Calculated properties

When Hf5CoSn3 (P63/mcm, hexagonal) is calculated with r²SCAN+DMFT at 600 K with a fixed double counting, paramagnetic, the gap in the paramagnetic DMFT spectral function is 0.0 eV, the mass enhancement m*/m from DFT+DMFT is 1.06, the Sommerfeld constant per formula unit calculated within DMFT is 19.7 mJ/(mol K²), the largest single-axis instantaneous local moment from dynamical mean-field theory is 1.39 Bohr magnetons and the largest long-lived local moment along one axis in paramagnetic DMFT is 0.18 Bohr magnetons.
When CoZn3 (P63/mmc, hexagonal) (double counting: fixed, kelvin: 600) is calculated with r²SCAN+DMFT at 600 K with a fixed double counting, paramagnetic, the gap in the paramagnetic DMFT spectral function is 0.0 eV.
We ran r²SCAN+DMFT at 600 K with a fixed double counting, paramagnetic on HfMnAl (Imma, orthorhombic) (double counting: fixed, bands: r2scan, kelvin: 600) and found that its gap in the paramagnetic DMFT spectral function is 0.0 eV and its largest single-axis instantaneous local moment from dynamical mean-field theory is 2.37 Bohr magnetons.
When TbCoSn2 (P21/m) is calculated with PBEsol+DMFT at 600 K with a fixed double counting, paramagnetic (remark: 4f levels left out; 4f moments left out), the gap in the paramagnetic DMFT spectral function is 0.0 eV, the mass enhancement m*/m from DFT+DMFT is 1.26, the Sommerfeld constant per formula unit calculated within DMFT is 7.0 mJ/(mol K²), the largest single-axis instantaneous local moment from dynamical mean-field theory is 1.39 Bohr magnetons and the largest long-lived local moment along one axis in paramagnetic DMFT is 0.19 Bohr magnetons.
We ran PBEsol+DMFT at 600 K with a fixed double counting, paramagnetic on L12 Fe3Ga (Pm-3m) and found that its gap in the paramagnetic DMFT spectral function is 0.0 eV, its largest single-axis instantaneous local moment from dynamical mean-field theory is 2.31 Bohr magnetons and its largest long-lived local moment along one axis in paramagnetic DMFT is 1.75 Bohr magnetons.
We ran PBEsol+DMFT at 600 K with U = 6.5 eV and a fixed double counting, paramagnetic on La3Co4Ni11 (Cmmm, orthorhombic) (u: 6.5, double counting: fixed, bands: pbesol, kelvin: 600) and found that its gap in the paramagnetic DMFT spectral function is 0.0 eV, its mass enhancement m*/m from DFT+DMFT is 1.97, its Sommerfeld constant per formula unit calculated within DMFT is 174.5 mJ/(mol K²), its largest long-lived local moment along one axis in paramagnetic DMFT is 0.90 Bohr magnetons and its largest single-axis instantaneous local moment from dynamical mean-field theory is 1.63 Bohr magnetons.
We ran PBEsol+DMFT at 600 K with a fixed double counting, paramagnetic on V2Co3RhGa2 (Pn-3m, cubic) (double counting: fixed, bands: pbesol, kelvin: 600) and found that its gap in the paramagnetic DMFT spectral function is 0.0 eV, its mass enhancement m*/m from DFT+DMFT is 2.08, its Sommerfeld constant per formula unit calculated within DMFT is 77.2 mJ/(mol K²), its largest long-lived local moment along one axis in paramagnetic DMFT is 0.69 Bohr magnetons and its largest single-axis instantaneous local moment from dynamical mean-field theory is 1.87 Bohr magnetons.
We ran r²SCAN+DMFT at 600 K with a fixed double counting, paramagnetic on Sc3Nb4FeC8 (R-3m, rhombohedral) (double counting: fixed, bands: r2scan, kelvin: 600) and found that its gap in the paramagnetic DMFT spectral function is 0.0 eV, its mass enhancement m*/m from DFT+DMFT is 1.34, its Sommerfeld constant per formula unit calculated within DMFT is 19.8 mJ/(mol K²), its largest long-lived local moment along one axis in paramagnetic DMFT is 0.54 Bohr magnetons and its largest single-axis instantaneous local moment from dynamical mean-field theory is 1.69 Bohr magnetons.
We ran r²SCAN+DMFT at 600 K with a fixed double counting, paramagnetic on Fe7Al (Fm-3m, cubic) and found that its gap in the paramagnetic DMFT spectral function is 0.0 eV, its largest single-axis instantaneous local moment from dynamical mean-field theory is 2.19 Bohr magnetons and its largest long-lived local moment along one axis in paramagnetic DMFT is 1.40 Bohr magnetons.
We ran r²SCAN+DMFT at 600 K with a fixed double counting, paramagnetic on YNi3ZnB (P6/mmm, hexagonal) and found that its gap in the paramagnetic DMFT spectral function is 0.0 eV, its mass enhancement m*/m from DFT+DMFT is 1.14, its Sommerfeld constant per formula unit calculated within DMFT is 7.2 mJ/(mol K²), its largest single-axis instantaneous local moment from dynamical mean-field theory is 1.00 Bohr magnetons and its largest long-lived local moment along one axis in paramagnetic DMFT is 0.04 Bohr magnetons.
When Pd3AgSe (Pa-3) is calculated with PBEsol+DMFT at 600 K with a fixed double counting, paramagnetic, the gap in the paramagnetic DMFT spectral function is 0.0 eV, the mass enhancement m*/m from DFT+DMFT is 1.06, the Sommerfeld constant per formula unit calculated within DMFT is 3.0 mJ/(mol K²), the largest single-axis instantaneous local moment from dynamical mean-field theory is 0.68 Bohr magnetons and the largest long-lived local moment along one axis in paramagnetic DMFT is 0.02 Bohr magnetons.
We ran r²SCAN+DMFT at 600 K with a fixed double counting, paramagnetic on Cu2MnSn (Fm-3m, cubic) and found that its gap in the paramagnetic DMFT spectral function is 0.0 eV, its largest single-axis instantaneous local moment from dynamical mean-field theory is 3.65 Bohr magnetons and its largest long-lived local moment along one axis in paramagnetic DMFT is 3.53 Bohr magnetons.